First-principles data

Calculations on Sc2TiB4N in R-3m (spin-orbit: if heavy) with phonons alone in r2SCAN, at 300 K yield a r2SCAN electron-phonon resistivity at room temperature, SOC-corrected where applicable of 14.45 μΩ cm and an electron MFP at room temperature (r²SCAN, incl. SOC correction if any) of 12.7 nm.

With optPBE-vdW, we obtain for a neutral C interstitial in Pt9Sn2Bi in P4/mmm (24-atom cell) a density of electronic states g(E) within roughly 0.4 eV on either side of the Fermi level of 0.510 states/eV per atom.

Calculations on TaAu5 in C2/m with HSE06 (remark: without LO-TO splitting) yield a maximum zone-center phonon frequency (no LO-TO splitting) of 156 cm⁻¹.

With r2SCAN+U, we obtain for La₂NiMnO₆ in C2/m an electron effective mass along the b axis of 0.91 mₑ, an electron effective mass along a direction 3° from [001] of 1.1 mₑ and an effective mass of electrons at an angle of 3° to the normal of the (100) plane of 1.9 mₑ.

With r²SCAN, we obtain for VNiPt in Imm2 a bulk modulus of 254 GPa.

Calculations on CsCrV₂O₇ in P2/c with r2SCAN+U yield an average on-site IFC (Cs) of 46 N/m, an average on-site IFC (Cr) of 347 N/m, an average on-site IFC (V) of 613 N/m and an average on-site IFC (O) of 251 N/m.

Calculations on Cu2AuAl2 in C2/m with r²SCAN yield an absorptive part of the interband relative permittivity at 3 eV of 12 and an absorptive part of the interband relative permittivity at 5 eV of 6.3.

Calculations on kesterite Li₂CuPS₄ with LDA yield a single-crystal elastic constant C33 of 69.40 GPa, a single-crystal elastic constant C44 of 32.28 GPa, a maximum zone-centre phonon frequency ω_max of the modelled cell of 512.5 cm⁻¹, a Hill-averaged Poisson ratio of 0.328, a polycrystalline longitudinal sound velocity of 5.382 km/s and an aggregate shear-wave velocity VS of 2.723 km/s.

With r2SCAN+U+rVV10, we obtain for Rb₂SrMnI₆ in R3̄ an ab-plane hole mass of 5.8 mₑ and an effective hole mass along the crystallographic c axis of 2.2 mₑ.

With r2SCAN+rVV10, we obtain for Pc Ag₂ZnSiS₄(010) on I4/mmm Bi₂O₂Te(101) a W_sep of 0.53 J m⁻², a d_min (film–substrate) of 2.52 Å and an interfacial dipole energy of 1.52 eV.

Calculations on LiMgAs in F-43m with r²SCAN (remark: signs depend on the cell's orientation) yield a linear electrooptic coefficient r41 (electronic only) of 1.40 pm/V.

Calculations on CuTi₂O₅ in C2/c with r2SCAN+U yield a mean Cu spin moment together with the spin it induces in its surroundings of 1 μB.

Calculations on rutile GeO₂ with PBEsol, Reuss's bound, as under hydrostatic pressure yield a bulk modulus of 222 GPa. In experiments on it, the bulk modulus is 257.6 GPa (rutile, ultrasonics).

Calculations on orthorhombic CaHfO₃ in Pnma with G₀W₀@r2SCAN yield a calculated Eg^QP (G₀W₀) of 6.92 eV.

Calculations on ErAuSn in P63mc with r²SCAN yield a 5p orbital population per Sn atom (occupied states) of 3.2 and a mean energy of the filled tin 5p states measured from the Fermi level of -3.41 eV.

Calculations on ScAs in P6₃/mmc with r²SCAN yield an abs(CQ) for As of 3.84 MHz and a maximum arsenic nuclear quadrupole resonance (NQR) frequency of 1.92 MHz.

Calculations on EuIrSn₂ in Cmcm with r²SCAN (remark: metallic, and in good metals electrons carry most of the heat) yield a PBEsol Wiedemann-Franz electronic thermal conductivity κel at room temperature of 22 W m-1 K-1, a bulk modulus divided by modulus of rigidity of 1.87, a longitudinal wave speed cL of 3.59 km/s, a transverse acoustic velocity of 2.00 km/s, a Debye velocity of 2.23 km/s, a Debye temperature (ΘD) of 233 K and a minimal lattice thermal conductivity (k_min) of 0.52 W m-1 K-1.

Calculations on Y₂Ga in I4/mcm with r²SCAN yield a Drude plasma energy ħΩ_p of 3.25 eV, a √⟨v_F²⟩ of 4.07 ×10⁵ m/s, a resistivity–mean free path product (ρλ) of 20.2 ×10⁻¹⁶ Ω m², a min. plasma freq. of 2.66 eV, a maximum plasma frequency of 4.18 eV and a product of bulk resistivity and mean free path (ρ0λ) along the optimal axis of 13.7 ×10⁻¹⁶ Ω m².

Calculations on tin-119 Mössbauer spectra of CaSn₂Sb₂ in R3̄m with r2SCAN+rVV10 yield a Sn Mössbauer shift δ (w.r.t. CaSnO₃ or SnO₂) of 2.78 mm/s, a Sn Mössbauer ΔEQ of 0.31 mm/s, a main component Vzz of the EFG tensor at Sn of -3.72 ×10²¹ V/m² and a ηQ(Sn) of 0.00.

Calculations on CuAgAl₂ in Cmcm with r²SCAN yield an unscreened Drude plasma energy of 5.46 eV, a lowest principal unscreened plasma frequency of 4.99 eV, a lowest bulk plasmon energy of 14.82 eV, a −ε1/ε2 at 633 nm of 0.36, a solar energy absorption of an opaque layer of 28 % and a T_vis of a 10 nm film of 10 %.

With r²SCAN, we obtain for Ti₂Mn₂Ir₂AlSi in P4̄m2 a bulk resistivity times mean free path along the axis where the product is largest of 440 ×10⁻¹⁶ Ω m² and a transport spin polarization of -73 %.

With r2SCAN+U, we obtain for Fr₃WF₈ in I4̄2m an energy above the hull (EAH) of 0.0 meV per atom and a ρ of 6.85 g/cm³.

Calculations on P3₁21 BaZnO₂(011̄2) on Fm3̄m PbS(100) with r2SCAN+rVV10 yield a W_sep of 0.99 J m⁻², a d_min (film–substrate) of 2.19 Å and an interfacial dipole energy of -0.15 eV.

Calculations on In_Ge (site 1 of 3) in Ca₂Ir₃NiGe₄ in C222 (1 in 12) with r²SCAN yield a substitution energy of 0.59 eV.